DFT results

Calculations on Zn1 Zr2 (I4/mmm) with DFT-r2SCAN yield a unit cell volume of 122.5 Å³ and a number of formula units Z of 2.
With DFT-HSE06, we obtain for Al2 B2 O7 Pb1 (R32) a unit cell volume (hexagonal axes, Z = 3) of 510.5 Å³ and a volume per atom of 14.18 Å³.
Calculations on Fe6 Ir2 Ni3 Ru1 (Cmmm) with DFT-PBEsol yield a unit cell volume (Z = 2) of 281.8 Å³.
Calculations on Ge1 Si7 Sn4 (Cm) with PBE+D3(BJ) yield a unit cell volume of 596.5 Å³ and a number of formula units Z of 2.
With r²SCAN+rVV10, we obtain for Ba2In2Bi3 (C2/m) a unit cell volume (28 atoms) of 1046 Å³ and a volume per atom of 37.36 Å³.
With DFT-r2SCAN, we obtain for Cd2 N2 Sr1 (P-3m1) a unit cell volume of 83.31 Å³ and a number of formula units Z of 1.
With r²SCAN+rVV10, we obtain for O4 Sc1 Ti1 Tl1 (P4/nmm) a unit cell volume (14 atoms) of 189.6 Å³ and a volume per atom of 13.54 Å³.
Calculations on Mg1 O5 Zn4 (I-4) with rigid-ion Morse (force field) yield a unit cell volume of 234.9 Å³ and a number of formula units Z of 2.
With DFT-HSE06, we obtain for As1 Ga3 In1 P3 (P3m1) a unit cell volume of 178.6 Å³, a number of formula units Z of 1 and a volume per atom of 22.32 Å³.
With RPBE, we obtain for Al2 La1 O6 Sc1 (P4/mmm) a unit cell volume of 106.2 Å³, a number of formula units Z of 1 and a volume per atom of 10.62 Å³.
With SevenNet-l3i5 (machine-learned potential), we obtain for La4 N2 O3 (C2/m) a unit cell volume (Z = 2) of 345.8 Å³.
Calculations on As3 Cu1 Ge2 (Cc) with DFT-HSE06 yield a unit cell volume (Z = 4) of 528.0 Å³.
Calculations on potassium calcium fluorocarbonate (KCa(CO3)F) (P-6m2) with DFT-HSE06 yield a unit cell volume (7 atoms) of 101.2 Å³.
With DFT-r2SCAN, we obtain for B1 Co1 Mn1 (P4/mbm) a unit cell volume of 113.0 Å³ and a number of formula units Z of 4.
Calculations on Hf1 N2 Ta1 (P6_3/mmc) with DFT-r2SCAN yield a unit cell volume of 88.40 Å³ and a number of formula units Z of 2.
With DFT-r2SCAN, we obtain for Cs1 Cu1 F3 (C2/c) a unit cell volume of 363.2 Å³ and a number of atoms in the cell of 20.
Calculations on Br4 Cs1 Hf1 I2 Rb1 (Cm) with PET-MAD-S 1.6 (machine-learned potential) yield a unit cell volume (18 atoms) of 690.2 Å³ and a volume per atom of 38.34 Å³.
Calculations on Sr2Si5N8 (Pmn21) with DFT-r2SCAN yield a unit cell volume of 363.9 Å³ and a number of atoms in the cell of 30.
With DFT-HSE06, we obtain for TlI-type stannous sulfide a unit cell volume of 196.4 Å³ and a number of formula units Z of 4.
Calculations on Cl6 Pt1 W1 (P-1) with r²SCAN+rVV10 yield a unit cell volume (Z = 6) of 1218 Å³ and a volume per atom of 25.38 Å³.
With PET-OMat (a learned potential that was trained on PBE), at its own relaxed structure and not DFT's, we obtain for Er1 Pt3 (Pm-3m) a unit cell volume (Z = 1) of 68.76 Å³ and a volume per atom of 17.19 Å³.
With DFT-HSE06, we obtain for Cl1 Cu1 In2 Se3 (Cm) a unit cell volume (14 atoms) of 396.4 Å³.
With DFT-PBE, we obtain for sodium hafnate (Na2HfO3) (C2/m) a unit cell volume (Z = 4) of 304.6 Å³.
Calculations on Cd2 O1 Te1 (Pnma) with SevenNet-l3i5 (machine-learned potential) yield a unit cell volume of 382.3 Å³ and a number of atoms in the cell of 16.